| Crystal | Symmetry | System | Functional | Result |
|---|---|---|---|---|
| Ba₃Au₄In₄(001) slab | Immm, #71 | terminated by Au over 2 In | r2SCAN | outward relaxation of surface Au atoms relative to the slab center -0.54 angstrom |
| TeO2 | C2/c | (110) surface, ending in O over Te | r²SCAN+rVV10 | outward relaxation of surface O atoms relative to the slab center 0.06 angstrom |